r2SCAN predicts that AuORb5 (C2/c) has an electron population outside the atomic regions per formula unit of 0.32.

r2SCAN gives La10Ga3Bi3 (P-62m) an electron population outside the atomic regions per formula unit of 0.46.

r2SCAN predicts that Ba2Pd (I4_1/amd) has an electron population outside the atomic regions per formula unit of 0.09.

r2SCAN predicts that La2MgRuSr (P4/mmm) has an electron population outside the atomic regions per formula unit of 0.14.

r2SCAN predicts that CGeZr3 (Cmcm) has an electron population outside the atomic regions per formula unit of 0.02.